DFT results

Within r2SCAN meta-GGA, monoclinic Sn3Mn2 (space group C2/m, monoclinic) is found to have a conventional cell volume of 219.0 Å³, a number of atoms in the cell of 10 and a volume per atom of 21.90 Å³.
Within r2SCAN meta-GGA, orthorhombic Sr2GeO4 (space group Fddd, orthorhombic) is found to have a unit cell volume (56 atoms) of 897.7 Å³ and a volume per atom of 16.03 Å³.
monoclinic Hf2MnLi2Se6 (space group C2/m, monoclinic) was studied in r2SCAN meta-GGA, where its conventional cell volume equals 489.7 Å³ and its number of formula units Z equals 2.
monoclinic MoW3SeS5Te2 (space group Pm, monoclinic) was studied in r²SCAN+D3(BJ), where its unit cell volume (12 atoms) equals 243.9 Å³.
Within SevenNet-0 (machine-learned potential), Fe6Co3Ni3Pt2 (space group Amm2) (remark: doubtful: it relaxed to a cell whose proportions differ from the given one's by over 8%) is found to have a unit cell volume (28 atoms) of 334.9 Å³ and a volume per atom of 11.96 Å³.
BaTiMnAs2O (space group Pmmm) was studied in DFT (PBEsol), where its volume of the unit cell (6 atoms) equals 111.5 Å³.
tetragonal AlHfC2 (space group P4/mmm, tetragonal) was studied in HISS+SOC, where its unit-cell volume equals 45.39 Å³, its number of atoms in the cell equals 4 and its volume per atom equals 11.35 Å³.
Within SevenNet-0 (machine-learned potential), tetragonal Co2CuScS4 (space group P4/mmm, tetragonal) (remark: doubtful: it relaxed to a cell whose proportions differ from the given one's by over 8%) is found to have a conventional cell volume (8 atoms) of 130.2 Å³ and a volume per atom of 16.27 Å³.
Within r²SCAN+rVV10, tetragonal AgMn3AsTe2 (space group P4/nmm, tetragonal) is found to have a unit cell volume of 341.9 Å³, a number of formula units Z of 2 and a volume per atom of 24.42 Å³.
Within PET-OMAD-S (machine-learned potential), monoclinic HfSiGe5C7 (space group Cm, monoclinic) is found to have a cell volume of 342.1 Å³ and a number of formula units Z of 2.
Within rev-vdW-DF2, monoclinic In3Te4Br (space group C2, monoclinic) is found to have a unit cell volume (16 atoms) of 581.8 Å³.
Within PET-OMat-S (machine-learned potential), tetragonal HgTe (space group I-4m2, tetragonal) is found to have a unit-cell volume of 114.8 Å³ and a number of atoms in the cell of 4.
monoclinic BiScKCsSe4 (space group P2/m, monoclinic) was studied in PET-OMAD-S (machine-learned potential), where its volume of the unit cell (Z = 1) equals 232.8 Å³ and its volume per atom equals 29.10 Å³.
orthorhombic Ag14NiCo (space group Cmmm, orthorhombic) was studied in EAM (force field), where its unit cell volume equals 525.7 Å³ and its number of formula units Z equals 2.
triclinic LiAlI4O12 (space group P-1, triclinic) was studied in r²SCAN+rVV10, where its unit cell volume (Z = 1) equals 245.0 Å³.
Within MACE-MPA-0 (machine-learned potential), MgRh3In2 (space group P-3m1) is found to have a conventional cell volume (Z = 1) of 99.00 Å³.